Simulation summary

Formula; Space group; System; Theory; Remark; Result
HfAs; R3m, rhombohedral; -; OFR2; doubtful; average Fermi velocity 3.464 10⁵ m/s
Pt2PdFe; P4/mmm, tetragonal; ε_[110] = -0.75%, uniaxial; N12; doubtful; "average Fermi velocity 2.649 10⁵ m/s; spin polarization near the Fermi level -52.66 %"
IrC; P63/mmc, hexagonal; lattice fixed to that of IrB; rSCAN; doubtful; average Fermi velocity 3.357 10⁵ m/s
TiC; P-6m2, hexagonal; -; DFT-LDA; doubtful; average Fermi velocity 2.464 10⁵ m/s
TaHf2N; Cmmm, orthorhombic; lattice fixed to that of Hf2ZrN; HISS; doubtful; average Fermi velocity 5.029 10⁵ m/s